| crystal | space group | case | theory | maximum distance from Cu to its first-shell neighbors [angstrom] | out-of-plane strain ε$_{⊥}$ for the (001) orientation [%] |
|---|---|---|---|---|---|
| copper selenophosphate (Cu$_{3}$PSe$_{4}$) | Pmn2$_{1}$ | under biaxial strain of -2% in the (001) plane | r2SCAN | 2.406 | 1.201 |